DFT results

Ta2Zn3Al14Si in R-3m by r²SCAN, for the best-conducting or the mean polarisation => energy ħω_pl of the lowest plasma resonance (highest-conductivity or mean polarisation) 16.77 eV
Ge6 La2 Li1 in Amm2 by r²SCAN, for the best-conducting or the mean polarisation => energy ħω_pl of the lowest plasma resonance (highest-conductivity or mean polarisation) 14.81 eV
TmTaB4 in P6/mmm by r²SCAN, for the best-conducting or the mean polarisation (remark: above a zero of ε1 at 0.99 eV that is too damped to count) => energy ħω_pl of the lowest plasma resonance (highest-conductivity or mean polarisation) 21.42 eV
B2 ScCu in Pm-3m by r²SCAN+rVV10, for the best-conducting or the mean polarisation (remark: above a zero of ε1 at 2.38 eV that is too damped to count) => energy ħω_pl of the lowest plasma resonance (highest-conductivity or mean polarisation) 13.07 eV
Hf2 N4 Sc3 in P-3m1 by r²SCAN, for the best-conducting or the mean polarisation (remark: above a zero of ε1 at 0.43 eV that is too damped to count) => energy ħω_pl of the lowest plasma resonance (highest-conductivity or mean polarisation) 14.50 eV
Hf1 P2 Ti2 Zr1 in I4mm by r²SCAN, for the best-conducting or the mean polarisation (remark: above a zero of ε1 at 1.36 eV that is too damped to count) => energy ħω_pl of the lowest plasma resonance (highest-conductivity or mean polarisation) 19.53 eV
Y10In3Bi3 in P-62m by r²SCAN+rVV10, for the best-conducting or the mean polarisation (remark: above a zero of ε1 at 0.14 eV that is too damped to count) => energy ħω_pl of the lowest plasma resonance (highest-conductivity or mean polarisation) 13.17 eV
Bi1 Ca6 O6 in I4/mmm by r²SCAN, for the best-conducting or the mean polarisation => energy ħω_pl of the lowest plasma resonance (highest-conductivity or mean polarisation) 2.61 eV